First-principles data

Compound	Space group	Theory	Remark	Total magnetic moment per formula unit [μB]
tetragonal Ba2CuIrN2	No. 136	r2SCAN meta-GGA	-	0.00
tetragonal Nb4RuPt3	No. 139	r2SCAN meta-GGA	-	0.00
scheelite CaWO4	-	HSE06 hybrid DFT	-	0.00
L21 Pd2TiIn	-	DFT (PBEsol)	-	0.00
NiFe2Co	I4/mmm	PW91	-	7.00
tetragonal BaFeCoGe2	No. 129	r2SCAN meta-GGA	-	0.00
monoclinic Ga9Ge2SiBiAs5	No. 8	r2SCAN meta-GGA	-	0.00
rhombohedral Ba3Cr2O8	No. 166	BLYP	-	2.00
orthorhombic SrMn2O4	No. 40	DFT (PBEsol)	-	0.00
monoclinic Sm2Mn3Sb4S12	No. 12	BLYP	in its own antiferromagnetic order; 4f moments left out	0.00
cubic SrRuO3	-	DFT (PBE)	not the ground state	2.05
trigonal YCuCr3O8	No. 156	r2SCAN meta-GGA	another spin order may be lower	7.90
NbCo2Ni	P4/mmm	WC	-	0.75
perovskite EuMnO3	-	r²SCAN+D4	-	2.84
orthorhombic Fe2Sn	No. 65	BLYP	-	0.00
Li2LuSbS4	R-3m	HSE06 hybrid DFT	-	0.00